Task: estimate the r2SCAN result for hexagonal La1 O9 Te2 Tl3 in #194.
Answer: enthalpy of formation -1.51 eV atom⁻¹

Task: estimate the r²SCAN+U result for triclinic Ca1 O7 P2 V1 in #2.
Answer: enthalpy of formation -2.79 eV atom⁻¹

Task: estimate the r²SCAN+rVV10 result for BaInGe2Se6 in C2/c.
Answer: enthalpy of formation -0.76 eV atom⁻¹

Task: estimate the r2SCAN result for hexagonal C2 Hf3 S2 Zr1 in #187 (P-6m2 ordering, 20% unlike pairs).
Answer: enthalpy of formation -1.56 eV atom⁻¹